Simulation summary

Cd3Zn2S4Te (No. 44), neutral point defect V_Cd (site 1 of 3), 30 atoms per supercell
functional: M06-HF
calculated width of the largest electronic gap close to E_F: 6.600 eV
calculated occupied-unoccupied gap: 6.600 eV

YMgInSe3 (Cmcm)
functional: r²SCAN+rVV10
electron band mass: 0.59 m_e